Computed values

When IrPd3Al4 (R3) is calculated with r2SCAN, the interband ε2 (3 eV) is 12 and the interband ε2 (5 eV) is 7.6.
We ran r2SCAN on tetragonal ScIr4Ga3 (P4/mmm) and found that its interband ε2 (3 eV) is 18 and its interband ε2 (5 eV) is 12.
We ran r2SCAN on orthorhombic ZrAgSn (Pnma) and found that its interband ε2 (3 eV) is 16 and its interband ε2 (5 eV) is 10.
We ran r2SCAN on CsCl-type ScMg and found that its interband ε2 (0.5 eV) is 31, its interband ε2 (0.75 eV) is 21, its interband ε2 (1 eV) is 15, its interband ε2 (1.25 eV) is 19, its interband ε2 (1.5 eV) is 21 and its interband ε2 (2 eV) is 17.
When Ba5SrMg6 (Immm) is calculated with r2SCAN, the interband ε2 (0.5 eV) is 53, the interband ε2 (0.75 eV) is 36, the interband ε2 (1 eV) is 16, the interband ε2 (1.25 eV) is 9.5, the interband ε2 (1.5 eV) is 9.6 and the interband ε2 (2 eV) is 13.
When tetragonal NbCuIn2 (P4/mmm) is calculated with r2SCAN, the interband ε2 (0.5 eV) is 18, the interband ε2 (0.75 eV) is 12, the interband ε2 (1 eV) is 11, the interband ε2 (1.25 eV) is 11, the interband ε2 (1.5 eV) is 15 and the interband ε2 (2 eV) is 16.
We ran r2SCAN on orthorhombic Ba2PtCuAl4 (Amm2) and found that its interband ε2 (0.5 eV) is 49, its interband ε2 (0.75 eV) is 48, its interband ε2 (1 eV) is 24, its interband ε2 (1.25 eV) is 19, its interband ε2 (1.5 eV) is 14 and its interband ε2 (2 eV) is 11.
We ran r2SCAN on tetragonal BaAuGa2Ge (P4mm) and found that its interband ε2 (0.5 eV) is 102, its interband ε2 (0.75 eV) is 52, its interband ε2 (1 eV) is 33, its interband ε2 (1.25 eV) is 23, its interband ε2 (1.5 eV) is 19 and its interband ε2 (2 eV) is 13.
We ran r2SCAN on tetragonal LaY2Pd (P4/mmm) and found that its interband ε2 (3 eV) is 8.1 and its interband ε2 (5 eV) is 6.4.
When tetragonal Ti2MnNiPt2Al2 (P-4m2) is calculated with r2SCAN, the interband ε2 (3 eV) is 24 and the interband ε2 (5 eV) is 7.5.
We ran r2SCAN on tetragonal Ti3Co2Al (P4/mmm) and found that its interband ε2 (3 eV) is 22 and its interband ε2 (5 eV) is 7.6.
When tetragonal CoPdCu (P4/nmm) is calculated with r2SCAN, the interband ε2 (3 eV) is 11 and the interband ε2 (5 eV) is 4.8.
When orthorhombic ScMg5Ga6 (Immm) is calculated with r2SCAN, the interband ε2 (3 eV) is 14 and the interband ε2 (5 eV) is 4.0.
When YSc2Au4In (R-3m) is calculated with r2SCAN, the interband ε2 (0.5 eV) is 54, the interband ε2 (0.75 eV) is 53, the interband ε2 (1 eV) is 53, the interband ε2 (1.25 eV) is 39, the interband ε2 (1.5 eV) is 27 and the interband ε2 (2 eV) is 17.
When TiCoNiGe (I-4m2) is calculated with r2SCAN, the interband ε2 (3 eV) is 23 and the interband ε2 (5 eV) is 9.2.
We ran r²SCAN+rVV10 on rhombohedral RbYbS2 (R-3m) and found that its interband ε2 (0.5 eV) is 0.83, its interband ε2 (0.75 eV) is 4.3, its interband ε2 (1 eV) is 2.6, its interband ε2 (1.25 eV) is 1.4, its interband ε2 (1.5 eV) is 1.0 and its interband ε2 (2 eV) is 0.84.
When CoPdSe4 (P2/m) is calculated with r²SCAN+rVV10, the interband ε2 (3 eV) is 13 and the interband ε2 (5 eV) is 4.7.
When orthorhombic Ca2Pd4Al3 (Cmce) is calculated with r2SCAN, the interband ε2 (3 eV) is 7.5 and the interband ε2 (5 eV) is 5.2.
When hexagonal close-packed Zn is calculated with r2SCAN, the interband ε2 (3 eV) is 13 and the interband ε2 (5 eV) is 1.5.
When tetragonal Y3Ni4B4N3 (I4/mmm) is calculated with r2SCAN, the interband ε2 (0.5 eV) is 33, the interband ε2 (0.75 eV) is 11, the interband ε2 (1 eV) is 11, the interband ε2 (1.25 eV) is 12, the interband ε2 (1.5 eV) is 11 and the interband ε2 (2 eV) is 9.3.
When TaPt4Zn3 (P4/mmm) is calculated with r2SCAN, the interband ε2 (0.5 eV) is 53, the interband ε2 (0.75 eV) is 43, the interband ε2 (1 eV) is 31, the interband ε2 (1.25 eV) is 32, the interband ε2 (1.5 eV) is 31 and the interband ε2 (2 eV) is 17.
When ZrPt5Ga (P4/mmm) is calculated with r2SCAN, the interband ε2 (3 eV) is 24 and the interband ε2 (5 eV) is 9.6.
We ran r2SCAN on tetragonal Au2MnAl (P4/mmm) and found that its interband ε2 (0.5 eV) is 37, its interband ε2 (0.75 eV) is 28, its interband ε2 (1 eV) is 26, its interband ε2 (1.25 eV) is 29, its interband ε2 (1.5 eV) is 34 and its interband ε2 (2 eV) is 24.
We ran r2SCAN on tetragonal Au5SnSi (P4/mmm) and found that its interband ε2 (3 eV) is 11 and its interband ε2 (5 eV) is 5.2.